{"formula": "Fr2VSeS2", "sg": "C2/m", "xc": "r²SCAN+rVV10 shifted to the HSE06 gap", "static refractive index n(0)": 2.12, "optical dielectric constant": 4.49, "refractive index at 589 nm": 2.29, "long-wavelength Δn": 0.291, "589 nm birefringence": 0.453, "direct absorption edge (α = 1 μm⁻¹) [eV]": 2.19}
{"formula": "Pb2SnAs2S6", "sg": "P-3", "xc": "r²SCAN+rVV10 shifted to the HSE06 gap", "static refractive index n(0)": 3.12, "optical dielectric constant": 9.71, "refractive index at 589 nm": 3.62, "long-wavelength Δn": 0.044, "589 nm birefringence": 0.411, "direct absorption edge (α = 1 μm⁻¹) [eV]": 1.77}
{"formula": "C4H8N2O2S", "sg": "P-1", "xc": "r²SCAN+rVV10 shifted to the HSE06 gap", "static refractive index n(0)": 1.85, "optical dielectric constant": 3.41, "refractive index at 589 nm": 1.94, "long-wavelength Δn": 0.544, "589 nm birefringence": 0.706, "Abbe coefficient": 11}
{"formula": "NpAcTmO6", "sg": "P-31c", "xc": "r²SCAN shifted to the HSE06 gap", "static refractive index n(0)": 1.97, "optical dielectric constant": 3.87, "refractive index at 589 nm": 2.01, "long-wavelength Δn": 0.105, "589 nm birefringence": 0.114, "Abbe coefficient": 31}
{"formula": "InNa2KF6", "sg": "R3", "xc": "r²SCAN shifted to the HSE06 gap", "static refractive index n(0)": 1.38, "optical dielectric constant": 1.91, "refractive index at 589 nm": 1.39, "long-wavelength Δn": 0.003, "589 nm birefringence": 0.003, "Abbe coefficient": 86}
{"formula": "double perovskite ScKRb2F6", "sg": "Fm-3m", "xc": "r²SCAN shifted to the HSE06 gap", "static refractive index n(0)": 1.44, "optical dielectric constant": 2.06, "refractive index at 589 nm": 1.44, "Abbe coefficient": 89, "direct absorption edge (α = 1 μm⁻¹) [eV]": 8.88, "calculated absorption onset energy minus bandgap [eV]": 0.20}
{"formula": "NiK2Cl6", "sg": "Fm-3m", "xc": "r²SCAN+U+rVV10 shifted to the HSE06 gap", "static refractive index n(0)": 2.20, "optical dielectric constant": 4.82, "refractive index at 589 nm": 2.83, "direct absorption edge (α = 1 μm⁻¹) [eV]": 2.21, "calculated absorption onset energy minus bandgap [eV]": 0.69, "direct absorption edge (α = 10 μm⁻¹) [eV]": 2.33}
{"formula": "CeAsO3", "sg": "P21/m", "xc": "r²SCAN+U shifted to the HSE06 gap", "static refractive index n(0)": 2.04, "optical dielectric constant": 4.18, "refractive index at 589 nm": 2.09, "long-wavelength Δn": 0.043, "589 nm birefringence": 0.045, "Abbe coefficient": 37}
{"formula": "BeZnGe2N4", "sg": "I-4", "xc": "r²SCAN shifted to the HSE06 gap", "static refractive index n(0)": 2.21, "optical dielectric constant": 4.89, "refractive index at 589 nm": 2.27, "long-wavelength Δn": 0.011, "589 nm birefringence": 0.012, "Abbe coefficient": 31}
{"formula": "HgRb2Se", "sg": "Fm-3m", "xc": "r²SCAN+rVV10 shifted to the HSE06 gap", "static refractive index n(0)": 2.36, "optical dielectric constant": 5.58, "refractive index at 589 nm": 2.71, "Abbe coefficient": 3.7, "direct absorption edge (α = 1 μm⁻¹) [eV]": 2.82, "calculated absorption onset energy minus bandgap [eV]": 0.17}
{"formula": "VInCuO5", "sg": "P21/c", "xc": "r²SCAN shifted to the HSE06 gap", "static refractive index n(0)": 2.04, "optical dielectric constant": 4.16, "refractive index at 589 nm": 2.09, "long-wavelength Δn": 0.040, "589 nm birefringence": 0.041, "Abbe coefficient": 26}
{"formula": "CsRb2Bi2Cl9", "sg": "P-3m1", "xc": "r²SCAN+rVV10 shifted to the HSE06 gap", "static refractive index n(0)": 1.90, "optical dielectric constant": 3.61, "refractive index at 589 nm": 1.97, "long-wavelength Δn": 0.011, "589 nm birefringence": 0.013, "Abbe coefficient": 16}
{"formula": "AgLa2LiO2Se2", "sg": "P-4m2", "xc": "r²SCAN shifted to the HSE06 gap", "static refractive index n(0)": 2.41, "optical dielectric constant": 5.81, "refractive index at 589 nm": 2.55, "long-wavelength Δn": 0.038, "589 nm birefringence": 0.053, "Abbe coefficient": 13}
{"formula": "Na2B2S7", "sg": "C2/c", "xc": "r²SCAN shifted to the HSE06 gap", "static refractive index n(0)": 2.15, "optical dielectric constant": 4.63, "refractive index at 589 nm": 2.23, "long-wavelength Δn": 0.299, "589 nm birefringence": 0.351, "Abbe coefficient": 20}
{"formula": "Al5Bi3O12", "sg": "Ia-3d", "xc": "r²SCAN shifted to the HSE06 gap + spin-orbit coupling", "static refractive index n(0)": 2.16, "optical dielectric constant": 4.68, "refractive index at 589 nm": 2.24, "Abbe coefficient": 20, "direct absorption edge (α = 1 μm⁻¹) [eV]": 3.99, "calculated absorption onset energy minus bandgap [eV]": 0.16}
{"formula": "CuLuPbS3", "sg": "Cmcm", "xc": "r²SCAN shifted to the HSE06 gap + spin-orbit coupling", "static refractive index n(0)": 2.96, "optical dielectric constant": 8.75, "refractive index at 589 nm": 3.38, "long-wavelength Δn": 0.135, "589 nm birefringence": 0.201, "direct absorption edge (α = 1 μm⁻¹) [eV]": 2.38}
{"formula": "BaLaBi2S6", "sg": "P21/c", "xc": "r²SCAN+rVV10 shifted to the HSE06 gap", "static refractive index n(0)": 2.97, "optical dielectric constant": 8.82, "refractive index at 589 nm": 3.42, "long-wavelength Δn": 0.286, "589 nm birefringence": 0.529, "direct absorption edge (α = 1 μm⁻¹) [eV]": 1.94}
{"formula": "FrTl4Br5", "sg": "Immm", "xc": "r²SCAN+rVV10 shifted to the HSE06 gap", "static refractive index n(0)": 2.06, "optical dielectric constant": 4.25, "refractive index at 589 nm": 2.16, "long-wavelength Δn": 0.028, "589 nm birefringence": 0.030, "Abbe coefficient": 14}
{"formula": "benzenesulfonamide", "sg": "Pc", "xc": "r²SCAN+rVV10 shifted to the HSE06 gap", "static refractive index n(0)": 1.76, "optical dielectric constant": 3.09, "refractive index at 589 nm": 1.80, "long-wavelength Δn": 0.187, "589 nm birefringence": 0.213, "Abbe coefficient": 26}
{"formula": "BiCdBF10", "sg": "P21/c", "xc": "r²SCAN shifted to the HSE06 gap", "static refractive index n(0)": 1.52, "optical dielectric constant": 2.31, "refractive index at 589 nm": 1.54, "long-wavelength Δn": 0.017, "589 nm birefringence": 0.018, "Abbe coefficient": 42}
{"formula": "Ba2GaWO6", "sg": "R-3m", "xc": "r²SCAN+U shifted to the HSE06 gap", "static refractive index n(0)": 2.21, "optical dielectric constant": 4.87, "refractive index at 589 nm": 2.14, "long-wavelength Δn": 0.073, "589 nm birefringence": 0.019, "direct absorption edge (α = 1 μm⁻¹) [eV]": 1.25}
{"formula": "VNpCdO6", "sg": "C2/c", "xc": "r²SCAN shifted to the HSE06 gap", "static refractive index n(0)": 2.02, "optical dielectric constant": 4.08, "refractive index at 589 nm": 2.08, "long-wavelength Δn": 0.295, "589 nm birefringence": 0.312, "Abbe coefficient": 22}
{"formula": "Ti8NaO13", "sg": "P1", "xc": "r²SCAN+U shifted to the HSE06 gap", "static refractive index n(0)": 2.38, "optical dielectric constant": 5.67, "refractive index at 589 nm": 2.96, "long-wavelength Δn": 0.141, "589 nm birefringence": 0.830, "direct absorption edge (α = 1 μm⁻¹) [eV]": 1.61}
{"formula": "SrBa5Te6", "sg": "C2/m", "xc": "r²SCAN+rVV10 shifted to the HSE06 gap", "static refractive index n(0)": 2.33, "optical dielectric constant": 5.42, "refractive index at 589 nm": 2.53, "long-wavelength Δn": 0.001, "589 nm birefringence": 0.001, "direct absorption edge (α = 1 μm⁻¹) [eV]": 2.73}